DFT results

With PET-OMat-S (machine-learned potential), we obtain for HfTiRh2Si2 [Pmn21, no. 31] a cell volume of 182.8 Å³, a number of atoms in the cell of 12 and a volume per atom of 15.24 Å³.

Calculations on NaSbN2 [R-3m, no. 166] with r²SCAN yield a unit cell volume (hexagonal axes, 12 atoms) of 149.8 Å³ and a volume per atom of 12.48 Å³.

Calculations on LaCo3Ge2 [P63/mmc] with r²SCAN yield a cell volume of 199.3 Å³ and a number of atoms in the cell of 12.

Calculations on BeAlAsPo [R3m, no. 160] with r²SCAN+rVV10 yield a cell volume (hexagonal axes, Z = 3) of 285.8 Å³.

With r²SCAN, we obtain for PtCd3 [Pmmm, no. 47] a volume of the conventional unit cell of 74.86 Å³, a number of formula units Z of 1 and a volume per atom of 18.71 Å³.

With rev-vdW-DF2, we obtain for W2MoReSe8 [Imm2] a cell volume V of 491.8 Å³ and a number of formula units Z of 2.

With PBE+D3(BJ), we obtain for VW2MoS8 [P-6m2, no. 187] a volume of the unit cell (12 atoms) of 205.7 Å³.

Calculations on Be2GeS4 [P-42m, no. 111] with r²SCAN yield a unit cell volume (Z = 1) of 121.2 Å³ and a volume per atom of 17.32 Å³.

With SOGGA11, we obtain for BaCrF6 [R-3m, no. 166] a cell volume V (hexagonal axes) of 433.1 Å³ and a number of formula units Z of 3.

Calculations on ordered MgS0.5Se0.5 [I-42d, no. 122] with PET-OMat-S (machine-learned potential) yield a unit cell volume of 399.3 Å³ and a number of atoms in the cell of 16.

Calculations on Sn3CSi8 [C222, no. 21] with GGA-PBEsol yield a cell volume of 498.9 Å³ and a number of formula units Z of 2.

With r²SCAN, we obtain for ThCr2Si2-type LuIr2Si2 a unit cell volume (Z = 2) of 160.0 Å³.

Calculations on Hf2PbAs3 [P-4m2, no. 115] with MACE-MPA-0 (machine-learned potential) yield a cell volume V (Z = 1) of 124.7 Å³.

Calculations on Ra2RuH6 [Fm-3m, no. 225] with r²SCAN yield a unit cell volume (36 atoms) of 562.7 Å³.

Calculations on ordered Sn0.5Ge0.5S2 [P2/m, no. 10] with PET-OMat-S+D3(BJ) (machine-learned potential) yield a cell volume of 128.4 Å³, a number of atoms in the cell of 6 and a volume per atom of 21.40 Å³.

Calculations on silver zinc tin sulfide (Ag2ZnSnS4) [Pc, no. 7] with PET-MAD-S 1.6 (machine-learned potential) yield a unit-cell volume of 369.5 Å³, a number of atoms in the cell of 16 and a volume per atom of 23.09 Å³.

With r²SCAN+rVV10, we obtain for BaZnSe2 [Pnma, no. 62] a unit cell volume of 444.2 Å³ and a number of formula units Z of 4.

With vdW-DF2, we obtain for Fe2PtPd3Ni2 [Amm2] a volume of the conventional unit cell (Z = 2) of 239.0 Å³ and a volume per atom of 14.94 Å³.

Calculations on half-Heusler NiMnSb with GGA-PBEsol yield a unit cell volume (12 atoms) of 196.9 Å³.

With PET-OMAD-S (machine-learned potential), we obtain for CsRhSe2 [R3m, no. 160] a cell volume (hexagonal axes, 12 atoms) of 294.0 Å³.

With PET-OMat-S (machine-learned potential), we obtain for WNiCuAl [P4mm, no. 99] a unit cell volume (Z = 1) of 52.00 Å³.

With r²SCAN+D4, we obtain for iodine pentoxide (I2O5) [P21, no. 4] a cell volume of 217.1 Å³ and a number of atoms in the cell of 14.

With r²SCAN, we obtain for Ba3MgTe4 [P21/m] a volume of the conventional unit cell of 3169 Å³ and a number of atoms in the cell of 80.

Calculations on Hf8Mo3WPb4 [I4/mmm] with PET-OMat-S (machine-learned potential) (remark: doubtful: it relaxed to a cell whose proportions differ from the given one's by over 8%) yield a conventional cell volume (32 atoms) of 674.0 Å³ and a volume per atom of 21.06 Å³.

Calculations on SnWO5 [I4mm, no. 107] with SevenNet-0 (machine-learned potential) yield a unit cell volume (Z = 2) of 271.2 Å³ and a volume per atom of 19.37 Å³.

Calculations on LiCrRu2 [Fm-3m] with MACE-MPA-0 (machine-learned potential) yield a unit-cell volume (Z = 4) of 196.8 Å³.

With r²SCAN+rVV10, we obtain for RbMnBe3As3 [P4mm, no. 99] a unit cell volume of 300.5 Å³ and a number of atoms in the cell of 16.

Calculations on Sr2ClF3 [Pn-3m, no. 224] with LDA yield a unit cell volume of 221.6 Å³, a number of atoms in the cell of 12 and a volume per atom of 18.47 Å³.

Calculations on BaZn2Si [Pmmn, no. 59] with BEEF-vdW yield a unit cell volume (Z = 2) of 186.0 Å³.

With GFN1-xTB (tight binding), we obtain for tungsten diselenide (WSe2) [P63mc, no. 186] (remark: doubtful: it relaxed to a cell whose proportions differ from the given one's by over 8%) a volume of the unit cell (12 atoms) of 226.0 Å³.

With PET-MAD-S 1.6 (machine-learned potential), we obtain for AgAlSSe [I212121, no. 24] a cell volume (16 atoms) of 365.1 Å³.

Calculations on Cd2GeSe4 [I-42m] with HSE yield a unit-cell volume of 407.4 Å³ and a number of formula units Z of 2.